Simulation summary

Sc3MgN [No. 6] | r2SCAN | magnetic moment per formula unit: 0.39 μB
GeB2O5 [No. 4] | HSE06 | magnetic moment per formula unit: 0.00 μB
EuHgPb [P63mc] | HSE06 (remark: other calculations of this phase find no net moment) | magnetic moment per formula unit: 7.03 μB
MgSnFeF6 [No. 5] | r2SCAN+rVV10 | magnetic moment per formula unit: 4.00 μB